Simulation summary

Compound, Symmetry, Method, Remark, Formation energy from the elements [eV per atom]
orthorhombic Ag2TiSTe2, Cmc21, LDA, doubtful: a reported test of magnetic order or of stability may not show what is said of it, -0.49
Sc5Sn3, P63/mcm, r2SCAN, -, -0.75